β-(AlxGa1−x)2O3 (x = 0.125)/β-Al1.25In0.5Ga0.25O3 heterojunction (substrate: β-Al0.25Ga1.75O3(001))
functional: a dielectric-dependent hybrid+SOC
remark: this method failed a lab check: barrier for holes
ΔE_v (β-Al0.25Ga1.75O3 relative to β-Al1.25In0.5Ga0.25O3): 0.0907 eV

LaGaxSc1−xO3 (x = 0.25)/BaxSr1−xHfO3 (x = 0.5) heterojunction (substrate: Ba0.5Sr0.5HfO3(001))
functional: a dielectric-dependent hybrid+SOC
ΔE_v (LaGa0.25Sc0.75O3 relative to Ba0.5Sr0.5HfO3): 0.470 eV
calculated bandgap of LaGa0.25Sc0.75O3: 6.218 eV
calculated bandgap of Ba0.5Sr0.5HfO3: 6.000 eV